First-principles data

Crystal & Symmetry & Functional & Distance to the convex hull [meV/atom] & E_coh per atom [eV atom⁻¹] & Fermi-level density of states [per eV per atom] & Unrenormalised electronic heat capacity coefficient [mJ/(mol K²)] & Calculated density [g/cc] \\
\hline
rhombohedral MnZr₄S₈ & No. 166 & r²SCAN & 26 & 5.51 & 0.32 & 9.8 & 4.03 \\
ScCuP2 & Fmm2 & r²SCAN & 58 & 4.54 & 0.15 & 1.44 & 4.67 \\